Calculated properties

compound & space group & case & theory & mean surface energy γ [J/m²] & directionally averaged mean tensile surface stress f [N/m] \\
\hline
hexagonal TiSrSi₃O₉(10-12) slab & P-6c2, #188 & O-terminated, with O and O beneath and, on the other side, O-terminated, with Si beneath & r2SCAN meta-GGA & 1.32 & 0.3 \\
Y6GaBi2 & P-62m & (11-20) surface, ending in Y over 2 Y and, on the other side, ending in 2 Y over GaBi2 & r²SCAN+rVV10 & 1.08 & 0.9 \\